DFT results

r²SCAN with HSE06's shift predicts that melt-quenched amorphous Se0.45Ge0.26Te0.22Ag0.07 (remark: a learned potential made the glass) has a n(1550 nm) of 3.273.

r²SCAN with HSE06's shift predicts that melt-quenched amorphous S0.54Ge0.46 (remark: a learned potential made the glass) has a n(1550 nm) of 2.865.